Computed values

La₂O₃ (space group R3̄c) | r²SCAN shifted to the HSE06 gap | optical absorption edge at 1 μm⁻¹ (direct transitions only): 5.50 eV | computed absorption onset relative to the band gap: 0.35 eV | optical absorption edge at 10 μm⁻¹ (direct transitions only): 5.94 eV | direct absorption coefficient at 589 nm: 0.00 per μm | η_max of an ideal 0.5 μm thick solar cell (direct transitions only): 0.0 %
Na₃Tl₂NbSe₆ (space group C2/m) | r²SCAN+rVV10 | volume per atom: 24.5 A^3/atom
K₂NiRh₂O₆ (space group C2/m) | HSE | size of the largest magnetic moment inside any nickel atomic sphere: 1.61 μ_B | size of the largest magnetic moment inside any rhodium atomic sphere: 0.55 μ_B
Ba₂Ag₃InGa₄ (space group P4̄m2) | r²SCAN | unscreened plasma energy of the conduction electrons: 4.32 eV | minimum principal-axis bare plasma energy ħω_p,min: 3.14 eV | lowest plasmon excitation energy: 10.84 eV | −Re(ε)/Im(ε) at a wavelength of 633 nm: 0.59 | percentage of solar radiation absorbed by an opaque slab: 36 % | fraction of daylight transmitted by a 10-nm-thick film: 34 %
Si2ON2 (space group Cmc21), H on O's site | r²SCAN with HSE06 band edges (remark: further charges may be stable) | zero-phonon line for hole capture in charge state -1: 3.61 eV | Franck–Condon shift for hole capture at charge -1: 1.82 eV | vertical emission energy for radiative hole capture by the -1 state: 1.79 eV | free-to-bound emission linewidth at 300 K (hole capture in charge state -1): 0.85 eV
rock-salt LiCl (space group Fm3̄m) | HSE | Debye characteristic temperature: 418 K [expt.: Debye temperature 422 K (calorimetric, limit T to 0 K)]
Tc(CO)₃(OH)·H₂O (space group I4̄) | r²SCAN+rVV10 | EFG Vzz (Tc): 1.62 ×10²¹ V/m² | η of the EFG at Tc: 0.92 | Tc NQCC (absolute value): 5.06 MHz | highest ν_NQR(Tc): 0.782 MHz
rutile HfO₂ (space group P4₂/mnm), O vacancy defect, in the growth that favours it most | r²SCAN with HSE06 band edges (remark: further charges may be stable) | defect formation energy at the valence band maximum (q = +2): -5.51 eV | defect formation energy at the valence band maximum (q = +1): -2.30 eV | defect formation energy at the valence band maximum (q = 0): 1.70 eV
xenotime-type LuAsO₄, gap: HSE06, wavelength: 355, thickness: 500 | r²SCAN with independent particles and HSE06's gap, where absorption reaches 1 per μm | photon energy at which the absorption coefficient reaches 1 μm⁻¹: 6.29 eV
Tl₅NdS₄ (space group C2/m) | HSEsol, of the electrons alone, at long wavelengths | birefringence magnitude: 0.105 | index of refraction (n): 2.921
C₉H₁₃FN₆O₃ (space group P1̄) | r²SCAN+rVV10 | 24 component of the elastic stiffness tensor in Voigt notation: 6.2 GPa | 25 component of the elastic stiffness tensor in Voigt notation: 0.5 GPa | 26 component of the elastic stiffness tensor in Voigt notation: 7.1 GPa | 34 component of the elastic stiffness tensor in Voigt notation: 20.7 GPa | 35 component of the elastic stiffness tensor in Voigt notation: -7.1 GPa | 36 component of the elastic stiffness tensor in Voigt notation: -4.3 GPa
MoRh₄Pt₃ (space group I4/mmm) | r²SCAN | CIELAB lightness: 89 | a* value: 1 | CIELAB b*: 3 | chroma in the CIE L*a*b* colour space: 3